{"formula": "MgPd8Sb2", "sg": "Immm", "xc": "r²SCAN", "unit cell volume (Z = 2) [Å³]": 364.8}
{"formula": "InAl3P2Sb2", "sg": "Cmm2", "xc": "r²SCAN", "unit cell volume (16 atoms) [Å³]": 414.7}
{"formula": "LiCdInSe3", "sg": "P21", "xc": "r²SCAN+rVV10", "cell volume V (24 atoms) [Å³]": 641.5}
{"formula": "CaIrGaSn", "sg": "Cmc21", "xc": "PBEsol", "cell volume [Å³]": 322.4, "number of atoms in the cell": 16, "volume per atom [Å³]": 20.15}
{"formula": "rhombohedral lanthanum iron oxide", "xc": "vdW-DF2", "remark": "doubtful", "volume of the unit cell (hexagonal axes, 30 atoms) [Å³]": 374.1, "volume per atom [Å³]": 12.47}
{"formula": "Gd5Cu10Ge3Si7", "sg": "I4mm", "xc": "r²SCAN+rVV10", "cell volume [Å³]": 796.0, "number of formula units Z": 2, "volume per atom [Å³]": 15.92}
{"formula": "BaPbOS", "sg": "R3m", "xc": "PBE", "volume of the unit cell (hexagonal axes, 12 atoms) [Å³]": 300.7}
{"formula": "RbBa2Ni2F11", "sg": "I4/mmm", "xc": "r²SCAN+U", "cell volume V [Å³]": 514.6, "number of atoms in the cell": 32}
{"formula": "Ca3SiO", "sg": "Pnma", "xc": "PBE", "cell volume V [Å³]": 421.6, "number of atoms in the cell": 20}
{"formula": "palladium", "sg": "Im-3m", "xc": "PBEsol", "cell volume [Å³]": 29.45, "number of atoms in the cell": 2}
{"formula": "Cd2STe", "sg": "P3m1", "xc": "PET-MAD-S 1.6 (machine-learned potential)", "cell volume V (4 atoms) [Å³]": 120.0}
{"formula": "BeZn4S3Se2", "sg": "I-4m2", "xc": "r²SCAN", "volume of the conventional unit cell (Z = 2) [Å³]": 393.7, "volume per atom [Å³]": 19.68}